Computed values

We ran DFT-PBEsol on GaAl2As3 [Imm2] and found that its unit-cell volume (Z = 2) is 275.9 Å³. We ran DFT-r2SCAN on NiCo7Si16 [Fm-3m, #225] and found that its unit-cell volume (96 atoms) is 1204 Å³ and its volume per atom is 12.54 Å³. When AuFeSb4 [P2_1/c, #14] is calculated with DFT-r2SCAN, the unit-cell volume is 277.6 Å³ and the number of formula units Z is 2. We ran optB86b-vdW on HgBr2 (mercury dibromide) [Cmc2_1, #36] and found that its unit-cell volume is 382.6 Å³ and its number of formula units Z is 4. When Cd7Pt4Sr3 [C2/m, #12] is calculated with DFT-r2SCAN, the unit-cell volume (Z = 2) is 648.8 Å³. We ran DFT-PBEsol on TlLiSe2 [I-42d, #122] and found that its unit-cell volume (Z = 4) is 428.4 Å³. We ran DFT-PBEsol on Mg2SeS [Fmm2, #42] and found that its unit-cell volume is 978.4 Å³, its number of formula units Z is 8 and its volume per atom is 30.57 Å³. We ran DFT-r2SCAN on TiCu4Se4 [P-42m, #111] and found that its unit-cell volume (Z = 1) is 183.8 Å³. We ran DFT-r2SCAN on MnZn3Te4 [P-42m] and found that its unit-cell volume (8 atoms) is 234.7 Å³ and its volume per atom is 29.33 Å³. When YTaCo2Sb2 [Pmn21] is calculated with DFT-r2SCAN, the unit-cell volume (Z = 2) is 228.0 Å³. When Si2CGe [R3m, #160] is calculated with DFT-PBEsol, the unit-cell volume (hexagonal axes) is 179.8 Å³ and the number of formula units Z is 3. We ran DFT-r2SCAN on KMnCl3 (potassium manganese trichloride) [Pnma, #62] and found that its unit-cell volume is 489.4 Å³, its number of atoms in the cell is 20 and its volume per atom is 24.47 Å³. We ran MACE-MPA-0 (machine-learned potential) on CoZn4O5 [Immm] and found that its unit-cell volume (Z = 2) is 203.7 Å³ and its volume per atom is 10.19 Å³. We ran DFT-PBE on ZrTi2Pb2Sn2 [Fmmm] and found that its unit-cell volume (28 atoms) is 652.7 Å³ and its volume per atom is 23.31 Å³. When PbRh2Gd2 [Cmmm, #65] is calculated with r2SCAN+rVV10, the unit-cell volume (Z = 2) is 223.8 Å³. When ThSiTe [I4/mmm, #139] is calculated with DFT-r2SCAN, the unit-cell volume is 322.9 Å³, the number of atoms in the cell is 12 and the volume per atom is 26.91 Å³. When LaB6 (lanthanum hexaboride) [Pm-3m, #221] is calculated with DFT-r2SCAN, the unit-cell volume is 71.60 Å³ and the number of atoms in the cell is 7. We ran r2SCAN+rVV10 on GaAsSeS3 [P1, #1] and found that its unit-cell volume (Z = 1) is 145.0 Å³. When ZrTiO4 [P21212] is calculated with DFT-PBEsol, the unit-cell volume is 135.3 Å³ and the number of atoms in the cell is 12. We ran optB88-vdW on Hf2SSe2Te [P3m1, #156] and found that its unit-cell volume is 155.6 Å³ and its number of formula units Z is 1. When TaHfLuB6 [P-6m2, #187] is calculated with DFT-r2SCAN, the unit-cell volume is 88.65 Å³, the number of atoms in the cell is 9 and the volume per atom is 9.850 Å³. When MoVGe4 [Cmmm, #65] is calculated with SevenNet-0 (machine-learned potential), the unit-cell volume (Z = 2) is 182.6 Å³. When AlAuSSe [R3m, #160] is calculated with PET-OMat-S (machine-learned potential), the unit-cell volume (hexagonal axes) is 227.5 Å³, the number of atoms in the cell is 12 and the volume per atom is 18.96 Å³. We ran EAM (force field) on NiPt2Ta [I4/mmm, #139] (remark: doubtful: it relaxed to a cell whose proportions differ from the given one's by over 8%) and found that its unit-cell volume (8 atoms) is 115.5 Å³.